Simulation summary

1. 12R-Ba4CeMn3O12, 600 K: r2SCAN+U median MFP of heat-carrying phonons 3.6 nm, median vg (heat carriers) 2.4 km s⁻¹, τ_median of heat-conducting phonons 2.0 ps
2. Fe2RhIr6 in #2: r2SCAN bulk modulus B 302 GPa
3. neodymium tungstate in #15: HSE06 (remark: 4f levels left out) calculated E_gap 5.28 eV
4. LaAu4In2 in I4/mmm: r2SCAN (remark: metallic, and in good metals electrons carry most of the heat) electronic part of the thermal conductivity at 300 K derived from the electrical resistivity via the W–F law 28 W/(m·K), B/G 3.50, P-wave velocity VP 3.31 km s⁻¹, transverse acoustic velocity 1.50 km s⁻¹, average sound velocity 1.70 km s⁻¹, Debye temp. 183 K, minimal lattice thermal conductivity (k_min) 0.46 W/(m·K)
5. Sr2LaZn2As4 in C2/m: r2SCAN+rVV10 shear elastic modulus 34.7 GPa, Young's modulus (Y) 86.6 GPa, transverse contraction ratio 0.25, mass density 5.58 g/cm³, bulk modulus −V(∂P/∂V) 56.4 GPa, universal anisotropy index (5G_V/GR + KV/KR − 6) 0.34
6. Pd12InSn3 in #123: r2SCAN bulk resistivity times mean free path along the axis where the product is largest 23.3 ×10⁻¹⁶ Ω m²
7. CaMg5Bi4 in #164, holes in the valence band: r2SCAN + SOC (remark: The undoped crystal's own electrons and holes change the coefficient by 10 μV/K or more up to 10¹⁹ per cm³ at 300 K, up to 10²⁰ at 600 K and up to 10²⁰ at 900 K, and the second set's often at heavier doping and lower temperature too. Those values, of which some even have their sign reversed, hang on the gap, and on giving electrons and holes the same relaxation time. r2SCAN usually makes a gap too narrow. HSE06 gives these bands no gap) Seebeck coefficient α for a doping density of 1e+18/cm³ at 900 K -77 uV/K
8. LiScSe2 in #164, in the LiScS2 lattice: r2SCAN0 calculated E_gap 2.42 eV
9. Al5AsSb4 in #119: r2SCAN lowest optical phonon frequency at Γ (imaginary shown as negative) 56.48 cm^-1, κl,avg (300 K) 38.36 W/(m·K), κL perpendicular to c at 300 K 44.13 W/(m·K), orientation-averaged phonon thermal conductivity at 300 K for isotopically pure material 39.67 W/(m·K)
10. Sr2YAgSe4 in #10: HSE06 calculated lowest direct bandgap 2.08 eV, calculated band-gap energy (incl. SOC) 1.55 eV
11. W2Mo2S7Se in #156, +0.75% (0001) biaxial strain: r2SCAN+D3(BJ) lowest optical phonon frequency at Γ (imaginary shown as negative) 17.89 cm^-1
12. ErMoO4Cl in #12: r2SCAN Δa/a (%) per 1% ΔV/V 0.22, relative change in lattice constant b (%) for a volume expansion of 1% 0.35, axial strain εc (%) at a volume strain of 1% 0.40
13. AgZnAl in #44: r2SCAN Ag 4d orbital occupancy per atom 9.8, occupied Ag 4d band center relative to the Fermi level -5.92 eV, Zn 3d orbital occupancy per atom 10, occupied Zn 3d band center relative to the Fermi level -8.00 eV, Al 3p orbital occupancy per atom 2.8, occupied Al 3p band center relative to the Fermi level -4.05 eV
14. Hf6Sn2B in #189: r2SCAN unscreened plasma energy of the conduction electrons 3.15 eV, unscreened plasma energy (minimum over polarisation directions) 1.99 eV, lowest bulk plasmon energy 17.64 eV, solar-weighted absorptance of an optically thick sample 47 %, fraction of daylight transmitted by a 10-nm-thick film 23 %, spectral extent of optical hyperbolicity 0.00 eV
15. YMnSi in #62: r2SCAN (remark: not an altermagnet) spin polarisation of the current along its most favourable direction 0.00 %, maximum altermagnetic spin splitting 0.00 eV, avg. altermagnetic splitting ΔE_avg 0.000 eV
16. Ba3Zr2TiO9 in #164, 600 K: r2SCAN lattice thermal conductivity κL in the a direction 3.0 W/(m·K), b-direction phonon thermal conductivity kph 3.0 W/(m·K), LTC along the c-axis 3.0 W/(m·K)